Simulation summary

[Boltzmann transport at a constant relaxation time (r²SCAN's bands fitted to HSE06's, with spin-orbit coupling)] P₄Se₃ (space group R3m), temperature: 600, bands: hse06, doping: 21: Seebeck coefficient with 10²¹ holes per cm³ at 600 K from the bands alone = 165 μV/K, conductivity mass with 10²¹ holes per cm³ at 600 K = 1.51 mₑ, complexity factor with 10²¹ holes per cm³ at 600 K = 3.5, peak power factor with holes at 600 K for 10 fs = 50.4 μW/(cm K²), peak power factor with holes at 600 K for 10 fs along the best axis = 64.1 μW/(cm K²), ratio of the best axis's peak power factor with holes at 600 K to the worst axis's at that doping = 2.8